Computed values

Calculations on TaNbRh2In in Cmcm with PBEsol yield a ΔE_f of -0.38 eV atom⁻¹.